First-principles data

Calculations on Mg4TiN4 (Cmcm) (temperature: 900, carriers: holes, doping: 19) with r2SCAN yield a best-to-worst-axis S²σ ratio at 900 K from AMSET, at the hole concentration that maximises the best-axis S²σ of 2.8, a maximum p-type thermoelectric figure of merit at 900 K (assumed κL) of 0.50, a hole deformation potential of 3.6 eV, an ε∞ (AMSET input) of 5.2, an ε_static as supplied to AMSET of 11.8 and an effective polar optical phonon energy of 81 meV.